Computed values

formula & space group & system & method & remark & result \\
\hline
Pd3CuAu12 & P4/mmm & - & r2SCAN & - & real part of the dielectric function at 633 nm -7.6; imaginary dielectric function ε_2(633 nm) 12 \\
H6LaNaRu & F-43m, cubic & +6.75% shear strain between [001] and [110] & PBEsol+DMFT & - & maximum long-time d-shell magnetic moment in the paramagnetic phase 0.000 Bohr magnetons; maximum equal-time d-shell moment 1.287 Bohr magnetons \\
Be5MgS2Te4 & P3m1, trigonal & - & CHGNet 0.3.0+D3(BJ) (machine-learned potential) & without LO-TO splitting & top zone-centre optical mode 676 cm^-1 \\
ordered Ti0.5Zr0.5NbSi & I4mm, tetragonal & - & r2SCAN+SOC & - & DOS within ~0.2 eV of E_F 0.480 states/eV per atom \\
Ag4Au3Zn4 & Imm2, orthorhombic & - & r2SCAN & - & Ag 4d orbital occupancy per atom 9.9; silver 4d band centre (filled states only, Fermi level at zero) -4.93 eV; Au 5d orbital occupancy per atom 9.8; gold 5d band centre (filled states only, Fermi level at zero) -4.81 eV; Zn 3d orbital occupancy per atom 10; zinc 3d band centre (filled states only, Fermi level at zero) -7.67 eV \\
WSb2O6 & P21 & at 300 K & r2SCAN & - & cubic-to-harmonic force ratio in percent at classical thermal displacements 14; 100 × τ_4ph⁻¹/τ_total⁻¹ for heat-carrying modes 9; percentage of lattice thermal conductivity from wave-like tunnelling 16 \\
Nb3Pd & Cmmm & - & PBEsol & - & dimensionless electron–phonon coupling λ_el-ph 0.607; 300 K electron mean free path 4.920 nm \\
Sr2BiIn3O8 & R3m & - & r2SCAN & signs depend on the cell's orientation & r33 Pockels coefficient -7.24 pm/V; r13 Pockels coefficient -1.81 pm/V; r22 Pockels coefficient -0.99 pm/V; r51 Pockels coefficient -0.95 pm/V \\
Co5Cu & Cmmm, orthorhombic & - & HSE03 & doubtful: the cells may be in different spin or electronic states, so their differences needn't come from the stated change & DOS within ~0.2 eV of E_F 0.515 states/eV per atom; spin polarisation near the Fermi level -61.63 %; highest spin moment of any atom 2.067 Bohr magnetons \\
IrPt4Zn5 & P4/mmm, tetragonal & - & r2SCAN & - & volume-specific absorption cross-section σ_abs/V of a small sphere in H₂O (400–700 nm) 20 μm²/μm³; volume-specific absorption cross-section σ_abs/V of a small sphere in H₂O (700–1350 nm) 5.2 μm²/μm³ \\
Ia-3d Y3Al5O12(110) on F-43m CdSe(110) & - & - & r2SCAN+rVV10 & - & shortest distance across the interface 2.15 Å \\
C4H12N14O2 & P2_1/c, monoclinic & - & r2SCAN+rVV10 & - & energy above the convex hull 236 meV atom⁻¹; E_coh 4.25 eV atom⁻¹; crystal density 1.72 g/cc \\
ordered AgAlSe0.5S1.5 & C2, monoclinic & - & r2SCAN shifted to the HSE06 gap & - & n(0) 2.31; high-frequency relative permittivity 5.33; n(589 nm) 2.41; long-wavelength Δn 0.068; Δn(589 nm) 0.074; Abbe value 16 \\
germanium(II) iodide (GeI2) & R-3m, rhombohedral & tellurium substituting for iodine (site 2 of 3), 4.17% Te & optPBE-vdW & doubtful: the moment doesn't fit the electron count, so bands are partly filled on this k-mesh & net spin magnetic moment per cell 0.778 Bohr magnetons; highest spin moment of any atom 0.152 Bohr magnetons \\
Ca2LaNiSr & P4/mmm, tetragonal & -2.25% biaxial strain in the (100) plane & HSE06 & - & theoretical bandgap 0.0 eV \\
Ag3BaIn & I4mm, tetragonal & - & r2SCAN & - & formation energy per atom -0.2 eV atom⁻¹ \\